First-principles data

Q: What does r²SCAN with HSE06 band edges give for a Fe substitutional on Zr in orthorhombic PbZrO3 (space group Pbam) (in the growth that favours it most) (remark: further charges may be stable)?
A: The formation energy with Fermi level at valence band top (charge -1) is 2.07 eV and the formation energy with Fermi level at valence band top (charge -2) is 4.86 eV.

Q: What does r²SCAN with HSE06 band edges give for a Pm substitutional on Cd in trigonal CdZn4S5 (space group P3m1) (site 1a at 0 0 0, in the growth that favours it most)?
A: The formation energy with Fermi level at valence band top (charge +1) is -0.34 eV and the formation energy with Fermi level at valence band top (charge 0) is 2.18 eV.

Q: What does r²SCAN+rVV10 with HSE06 band edges give for a Si substitutional on N in orthorhombic C14H10N6S4Zn (space group P2_12_12) (site 4c at 0.17 0.29 0.94, in equilibrium with the phases into which the crystal would decompose) (remark: further charges may be stable)?
A: The formation energy with Fermi level at valence band top (charge +1) is 3.12 eV.

Task: estimate the r²SCAN with HSE06 band edges result for a Mg substitutional on Cu in monoclinic Cu2In2Se3S (space group C2) (in the growth that favours it most) (remark: further charges may be stable).
Answer: formation energy with Fermi level at valence band top (charge +1) -0.22 eV and formation energy with Fermi level at valence band top (charge 0) 0.65 eV